First-principles data

- RbAlSi3O8 in P-1: r²SCAN E_hull 0.0 meV atom⁻¹, cohesive energy per atom 6.21 eV/atom, theoretical density 2.87 g cm⁻³; vs measured: RbAlSi3O8 (Rb-feldspar, C2/m): density = 2.93 g/cm³
- C14H12N2O4S in #4: r2SCAN+rVV10 ΔH_f -0.09 eV/atom
- tetradymite-type Sb2SeTe2, at 2 GPa: rVV10 lowest zone-center optical phonon frequency (negative if imaginary) 47.95 cm^-1
- Rb4OBr2 in I4/mmm, holes: r2SCAN+SOC (remark: The undoped crystal's own electrons and holes change the coefficient by 10 μV/K or more up to 10¹⁹ per cm³ at 900 K, and the second set's often at heavier doping and lower temperature too. Those values hang on the gap, and on giving electrons and holes the same relaxation time. r2SCAN usually makes a gap too narrow. HSE06 gives these bands a gap of 1.70 eV) thermopower at 900 K for a doping level of 1e+18 cm⁻³ 178 μV/K, thermopower at 900 K for a doping level of 1e+19 cm⁻³ 572 μV/K, thermopower at 900 K for a doping level of 1e+20 cm⁻³ 389 μV/K, thermopower at 900 K for a doping level of 1e+21 cm⁻³ 188 μV/K
- LaScZn10 in Pmmm: r²SCAN Sc quadrupolar coupling constant C_Q (absolute value) 7.85 MHz, highest ν_NQR(Sc) 1.65 MHz
- pyrochlore Sc2Si2O7, at 2 GPa: PET-OMAD-S+D3(BJ) (machine-learned potential) lowest zone-center optical phonon frequency (negative if imaginary) 76.92 cm^-1
- Sr3Ge2Si2 in Immm: r²SCAN electronic density of states at the Fermi level N(E_F) 0.50 per eV per atom
- Zr2ZnLaN4 in #63: r²SCAN number of electrons in occupied 4d states per Zr atom 2.3, centre of gravity of the occupied Zr 4d states with respect to the Fermi energy -4.62 eV, number of electrons in occupied 2p states per N atom 4.2, centre of gravity of the occupied N 2p states with respect to the Fermi energy -4.65 eV
- Zn3HgSe4 in #156, (11-20) surface, 4.1 Å film: r²SCAN surface ionization energy 6.15 eV
- Ca2Ni3CuSi2 in P3m1: r²SCAN (remark: metallic, and in good metals electrons carry most of the heat) Pugh's ratio B/G 1.93, longitudinal wave velocity 5.63 km s⁻¹, transverse elastic wave velocity v_t 3.12 km s⁻¹, Debye-averaged speed of sound 3.48 km s⁻¹, Debye temperature 403 K, minimum lattice thermal conductivity κ_min 1.0 W/m-K
- Si3C in #164: PET-OMAD-S (machine-learned potential) ΔH_f 0.25 eV/atom
- Cu2SrBaS3 in #4: r²SCAN theoretical density 4.68 g cm⁻³, cohesive energy per atom 4.36 eV/atom
- GaCo4Fe3 in #229, double counting: fixed, bands: pbesol, kelvin: 600: PBEsol+DMFT at 600 K with a fixed double counting magnetic-ion PDOS normalized to the total DOS at the poorer DMFT gap edge (0 when the gap is absent or determined by a wide band) 0.00 %, average long-lived magnetic moment of the Fe atoms from DMFT 2.47 Bohr magnetons
- Cu2Ni3W in #12: r²SCAN net magnetization 0.00 μ_B/atom
- AlCrWO6 in P-31c: r2SCAN+U C11 423 GPa, C12 156 GPa, C13 127 GPa, C33 284 GPa, C44 133 GPa, C15 9.6 GPa
- Sr5P8 in C2/m: r2SCAN+rVV10 Sr a-axis RMS displacement at 298 K 0.109 angstrom, root-mean-square displacement of strontium atoms along b at 298 K 0.095 angstrom, root mean square atomic displacement (Sr, ∥ c, 298 K) 0.111 angstrom, P a-axis RMS displacement at 298 K 0.087 angstrom, root-mean-square displacement of phosphorus atoms along b at 298 K 0.088 angstrom, root mean square atomic displacement (P, ∥ c, 298 K) 0.091 angstrom